DFT results

| compound | space group | case | method | result |
|---|---|---|---|---|
| LaYSe₃ | Pnma | 300 K | r2SCAN+rVV10 | κ_L along a in a single 100 nm grain 1.6 W m⁻¹ K⁻¹; b-axis κ_ph within one 100 nm crystallite 2.6 W m⁻¹ K⁻¹; c-axis κ_ph within one 100 nm crystallite 1.2 W m⁻¹ K⁻¹ |
| mercurous hydride (HgH) | Fddd | - | r2SCAN+rVV10 | L* value 74; CIELAB red-green coordinate a* 0.00; colour coordinate b* 0.00; CIELAB chroma 0.00 |
| Ba3LaInSe6 | R-3c | - | r2SCAN+rVV10 | Ba 5p orbital occupancy per atom 6.0; barycentre of the filled part of the Ba 5p band referenced to the valence band edge E_v -12.24 eV; La 5d orbital occupancy per atom 1.8; La 4f orbital occupancy per atom 0.2; barycentre of the filled part of the La 4f band referenced to the valence band edge E_v -0.86 eV; In 5s orbital occupancy per atom 1.0 |
| KMnTc₂O₈ | P3̄m1 | - | r2SCAN meta-GGA | free-carrier plasma frequency 0.99 eV; v_F,rms 1.24 ×10⁵ m/s; ρ_0λ product 67.7 ×10⁻¹⁶ Ω m²; minimum unscreened plasma frequency 0.39 eV; maximum plasma frequency 1.18 eV; product of resistivity and electron mean free path along the most favourable axis 48.6 ×10⁻¹⁶ Ω m² |